Computed values

Within DFT-PBEsol, MnCu2Ga (Fm-3m) is found to have a volume of the conventional unit cell (Z = 4) of 199.6 Å³ and a volume per atom of 12.47 Å³.
Within LAK, Rb2AgBr7 (I4/mmm) is found to have a cell volume of 735.2 Å³ and a number of atoms in the cell of 20.
alpha-beryllium dichloride was studied in PET-OMat (a learned potential that was trained on PBE), at its own relaxed structure and not DFT's, where its conventional cell volume (12 atoms) equals 338.5 Å³.
Within DFT-HSE06, MgTaRu₂ (#123) is found to have a volume of the unit cell (4 atoms) of 60.80 Å³.
SrCaCo₄C₄ (#97) was studied in DFT-PBEsol, where its unit cell volume equals 295.3 Å³, its number of formula units Z equals 2 and its volume per atom equals 14.77 Å³.
Cr₅Al₄Si (#123) was studied in DFT-PBEsol, where its cell volume equals 130.6 Å³, its number of atoms in the cell equals 10 and its volume per atom equals 13.06 Å³.
GaAs (R-3m) was studied in DFT-PBE, where its unit cell volume (hexagonal axes, 12 atoms) equals 296.5 Å³.
Within r2SCAN+rVV10, Cu₂HgSiTeS₃ (#8) is found to have a conventional cell volume of 335.4 Å³ and a number of formula units Z of 2.